DFT results

r2SCAN run on Ni2P (P-62m) finished: superconducting energy gap = 0.15 meV, relative variation of the superconducting energy gap Δ = 52 %, London penetration depth λL = 63 nm, superconducting coherence length = 280 nm, phonon-enhanced Sommerfeld coefficient = 7.1 mJ/(K² mol of formula units), DOS at EF summed over both spin channels = 0.67 per eV per atom
r2SCAN run on tetragonal BaAu₂ZnSn (I-4m2, No. 119) finished: N_5d(EF) of Ba in states/(eV·Ba atom) = 0.61, N_5d(EF) of Au in states/(eV·Au atom) = 0.079, N_3d(EF) of Zn in states/(eV·Zn atom) = 0.006, N_5s(EF) of Sn in states/(eV·Sn atom) = 0.041, N_5p(EF) of Sn in states/(eV·Sn atom) = 0.63